First-principles data

HSE06 + spin-orbit coupling predicts that conduction-band electrons in tetragonal BiOBr [P4/nmm] has a largest ratio of power factor to scattering time at room temperature of 4.4 ×10¹⁰ W/(m K² s), a largest ratio of power factor to scattering time at 600 K of 14 ×10¹⁰ W/(m K² s) and a largest ratio of power factor to scattering time at 900 K of 24 ×10¹⁰ W/(m K² s).

HSE06 + spin-orbit coupling gives conduction-band electrons in AgHfVO$_5$ [C2/c] a largest ratio of power factor to scattering time at room temperature of 10 ×10¹⁰ W/(m K² s), a largest ratio of power factor to scattering time at 600 K of 19 ×10¹⁰ W/(m K² s) and a largest ratio of power factor to scattering time at 900 K of 21 ×10¹⁰ W/(m K² s).

HSE06 + spin-orbit coupling predicts that holes in antiperovskite Ca3SnO [Pm-3m] has a largest ratio of power factor to scattering time at room temperature of 3.4 ×10¹⁰ W/(m K² s), a largest ratio of power factor to scattering time at 600 K of 14 ×10¹⁰ W/(m K² s) and a largest ratio of power factor to scattering time at 900 K of 30 ×10¹⁰ W/(m K² s).

r2SCAN + spin-orbit coupling predicts that conduction-band electrons in SrSnS$_3$ [Pnma] (remark: The undoped crystal's own electrons and holes change the coefficient by 10 μV/K or more up to 10¹⁸ per cm³ at 900 K, and the second set's often at heavier doping and lower temperature too. Those values hang on the gap, and on giving electrons and holes the same relaxation time. r2SCAN usually makes a gap too narrow. HSE06 gives these bands a gap of 1.61 eV) has a largest ratio of power factor to scattering time at room temperature of 9.2 ×10¹⁰ W/(m K² s), a largest ratio of power factor to scattering time at 600 K of 21 ×10¹⁰ W/(m K² s) and a largest ratio of power factor to scattering time at 900 K of 32 ×10¹⁰ W/(m K² s).